First-principles data

r2SCAN meta-GGA run on intermetallic La3Ag3Ga2 (Cmcm) finished: real part of the relative permittivity at 633 nm = -5.0, imaginary permittivity ε″ at 633 nm = 16
r2SCAN meta-GGA run on Cs2Cu2TiTe4 (cesium copper titanium telluride) (C222) finished: B0 = 25 GPa
r2SCAN with spin–orbit coupling run on Cs2NaErCl6 (cesium sodium erbium chloride) (Fm-3m), p-type carriers finished: 300 K Seebeck coefficient when doped to 1e+18 carriers per cubic centimeter = 736 μV K⁻¹, 300 K Seebeck coefficient when doped to 1e+19 carriers per cubic centimeter = 538 μV K⁻¹, 300 K Seebeck coefficient when doped to 1e+20 carriers per cubic centimeter = 341 μV K⁻¹, 300 K Seebeck coefficient when doped to 1e+21 carriers per cubic centimeter = 149 μV K⁻¹
r2SCAN meta-GGA run on intermetallic MoRh2Pd (Pmmn) finished: computed bandgap energy = 0.00 eV
r2SCAN meta-GGA run on Nb2V2Mo3 (C2/m) finished: dNN(V–V) = 2.53 Å, dNN(Mo–Mo) = 2.64 Å, minimum niobium–molybdenum bond distance d_min = 2.68 Å
r2SCAN meta-GGA run on NaNbF5 (sodium niobium fluoride) (C2/c) finished: net magnetization = 0.14 μ_B/atom
HSE06 hybrid DFT run on Ca2NiPdO6 (calcium nickel palladium oxide) (R-3), ordered, space group R-3, 0% unlike pairs finished: ΔHf = -1.53 eV atom⁻¹
r2SCAN meta-GGA run on intermetallic PdPt4Au (P4/mmm) finished: Vzz(Pd) = 3.38 ×10²¹ V/m², Pd quadrupolar asymmetry parameter ηQ = 0.00, Pd quadrupolar coupling constant CQ (absolute value) = 53.9 MHz, max. NQR freq. (Pd) = 16.2 MHz
r2SCAN+rVV10 run on SnSiTe3 (P-31m), (0001) surface finished: workfunction = 4.91 eV
r2SCAN+U shifted to the HSE06 gap run on VF3 (vanadium fluoride) (C2/c) finished: photon energy hν at the 1 per micron onset of direct absorption = 3.02 eV, computed excess of the optical onset over the energy gap = 0.13 eV, photon energy hν at the 10 per micron onset of direct absorption = 3.14 eV, α_direct at λ = 589 nm = 0.00 per μm, η_max of an ideal 0.5 μm thick solar cell (direct transitions only) = 4.4 %
PET-OMAD-S (machine-learned potential) run on SbInO3 (Pnma), strained +2.4% in shear between [010] and [001] finished: E(ε) − E(0) = 1.636 meV/atom, σ_shear = 1.645 GPa
PBEsol+D3 run on Cs3F2Br (P-3m1), -4.5% biaxial strain in the (10-10) plane, other dimensions held finished: E(ε) − E(0) = 24.01 meV/atom, avg. in-plane stress (+ = tension) = -3.130 GPa
r2SCAN meta-GGA run on ordered ZnS0.25Se0.5Te0.25 (I-42m), uniaxially strained by -3% along [001], zero transverse strain finished: frequency of the lowest Γ-point optical mode (negative values denote imaginary frequencies) = 68.68 1/cm, mean electronic dielectric constant ε∞ = 6.577, polarization-averaged long-wavelength refractive index = 2.565
r2SCAN meta-GGA run on GdAgSi (P-62m), (0001) surface, ending in Gd3Si over Ag3Si2 and, on the other side, ending in Ag3Si2 over Gd3Si finished: average surface energy = 1.60 J m-2, mean direction-averaged surface stress (tensile positive) = 1.0 N/m
GW (G0W0@r2SCAN) run on SrBr2·6H2O (P321) finished: computed bandgap energy = 7.30 eV
GGA-PBEsol run on ordered Ga0.625Al0.375Sb (P3m1) finished: ΔHf = -0.11 eV atom⁻¹
PBEsol+DMFT at 600 K with a fixed double counting, paramagnetic run on TiMnGe (titanium manganese germanide) (P-62m), double counting: fixed, kelvin: 600 finished: DMFT-calculated electronic gap of the paramagnet = 0.0 eV, DMFT mass enhancement = 1.40, linear specific-heat coefficient γ (DMFT, per f.u.) = 3.6 mJ/(mol K²), largest screened local moment along one axis from paramagnetic DMFT = 0.40 μB, largest DMFT instantaneous local moment m_inst along the spin quantisation axis = 1.99 μB
r2SCAN meta-GGA run on LiCu5F12 (lithium copper fluoride) (Cmmm) finished: average QTAIM charge of Li = 0.92 e, average QTAIM charge of Cu = 1.51 e, average QTAIM charge of F = -0.71 e
r2SCAN meta-GGA run on CaRhF6 (R-3) finished: Ca-projected ⟨ωph⟩ = 210 1/cm, Rh-projected ⟨ωph⟩ = 278 1/cm, F-projected ⟨ωph⟩ = 286 1/cm
r2SCAN meta-GGA run on intermetallic La3Mg4Cu4 (Immm) finished: optical absorption per unit volume of a small spherical particle in water between 400 and 700 nm = 23 μm²/μm³, optical absorption per unit volume of a small spherical particle in water between 700 and 1350 nm = 4.6 μm²/μm³
HSE06 hybrid DFT run on NaCdZn2F8 (I-4) finished: largest sphere-integrated Zn moment magnitude = 0.18 μB, largest sphere-integrated F moment magnitude = 0.16 μB
r2SCAN meta-GGA run on Ga2AlN3 (P63mc) finished: frequency of the lowest Γ-point optical mode (negative values denote imaginary frequencies) = 82.92 1/cm, directionally averaged lattice thermal conductivity κL at 300 K = 159.8 W/m-K, κph(300 K) perpendicular to the c axis = 186.6 W/m-K, lattice thermal conductivity κL along c at 300 K = 106.2 W/m-K, orientation-averaged phonon thermal conductivity at 300 K for isotopically pure material = 175.0 W/m-K
r2SCAN with HSE06's shift run on a-Te90As10 finished: optical constant n at 1550 nm = 4.922
r2SCAN+rVV10 shifted to the HSE06 gap run on Cs3PmTm2Te6 (cesium promethium thulium telluride) (C2/m) finished: zero-frequency electronic refractive index = 2.47, clamped-ion dielectric permittivity ε(∞) = 6.11, real refractive index (589 nm) = 2.76, optical birefringence (λ → ∞) = 0.112, birefringence Δn at 589 nm = 0.209, photon energy hν at the 1 per micron onset of direct absorption = 2.79 eV
r2SCAN with spin–orbit coupling run on TlPO3 (P21/c), p-type carriers finished: 900 K Seebeck coefficient when doped to 1e+18 carriers per cubic centimeter = 838 μV K⁻¹, 900 K Seebeck coefficient when doped to 1e+19 carriers per cubic centimeter = 639 μV K⁻¹, 900 K Seebeck coefficient when doped to 1e+20 carriers per cubic centimeter = 441 μV K⁻¹, 900 K Seebeck coefficient when doped to 1e+21 carriers per cubic centimeter = 243 μV K⁻¹
r2SCAN meta-GGA run on Sr3Zn2Ga4 (P-6m2) finished: ΔHf = -0.47 eV atom⁻¹
HSE06 with spin–orbit coupling run on AgCd2GaS4 (I-42m), holes finished: 300 K Seebeck coefficient when doped to 1e+18 carriers per cubic centimeter = 574 μV K⁻¹, 300 K Seebeck coefficient when doped to 1e+19 carriers per cubic centimeter = 380 μV K⁻¹, 300 K Seebeck coefficient when doped to 1e+20 carriers per cubic centimeter = 210 μV K⁻¹, 300 K Seebeck coefficient when doped to 1e+21 carriers per cubic centimeter = 96 μV K⁻¹
PBEsol+DMFT run on Ca4FeO5 (calcium iron oxide) (I4/m), (1 0 0) face, d_slab = 3.7 Å finished: long-time d-shell moment in the paramagnet (maximum over sites) = 3.863 μB, max. d-shell μ_inst = 3.883 μB
r2SCAN meta-GGA run on Ge7Si9 (P1) finished: elastic constant C44 = 76.6 GPa, elastic constant C55 = 76.6 GPa, elastic constant C66 = 48.5 GPa, elastic constant C14 = 0.1 GPa, elastic constant C15 = 0.0 GPa, elastic constant C16 = 0.0 GPa
HSE06 hybrid DFT run on SrBiSe3 (C2/m) finished: computed bandgap energy = 1.56 eV
r2SCAN meta-GGA run on Ta9O21(PO4) (I-4) finished: average QTAIM charge of Ta = 3.07 e, average QTAIM charge of P = 3.90 e, average QTAIM charge of O = -1.26 e
r2SCAN meta-GGA run on NaScS2 (sodium scandium sulfide) (R-3m), in the NaAlS2 lattice finished: computed min. direct gap = 2.704 eV